## La2PtGa2 [C2/m]
r2SCAN results
wavelength at the reflectance minimum: 390 nm
reflectivity at the dip wavelength: 35 %